First-principles data

## triclinic Rb<sub>4</sub>CdSi<sub>2</sub>O<sub>7</sub> (P-1)
DFT-r2SCAN results
minimum Si–O interatomic distance: 1.60 Å
minimum Cd–O interatomic distance: 2.19 Å
minimum Rb–O interatomic distance: 2.83 Å

## monoclinic BeZn<sub>2</sub>CdSeTe<sub>3</sub> (Cm)
DFT-PBEsol results
directional harmonic mean hole mass ⟨1/m<sub>h</sub>*⟩⁻¹: 0.280 m₀
Hill shear modulus: 22.80 GPa
VRH-averaged elastic modulus E: 59.56 GPa
largest normal-mode wavenumber at the simulation cell's Brillouin-zone center: 436.6 cm^-1
ΔE<sub>mix</sub> vs. Cm BeZn<sub>3</sub>SeTe<sub>3</sub> and Cm BeCd<sub>3</sub>SeTe<sub>3</sub>: 10.48 meV per atom
Poisson's ratio from the Hill-averaged bulk and shear moduli: 0.306

## BiBrTe on PtTeS
r²SCAN+rVV10 with HSE06 band edges results
remark: this method failed a lab check: barrier for holes
valence-band edge of PtTeS above that of BiBrTe: -0.367 eV

## 12R-Cs<sub>2</sub>NaFeF<sub>6</sub>, at a temperature of 300 K
r²SCAN+U results
lattice thermal conductivity along the a axis: 1.1 W m-1 K-1
κ<sub>L</sub> along b: 1.1 W m-1 K-1
lattice thermal conductivity along [001]: 1.0 W m-1 K-1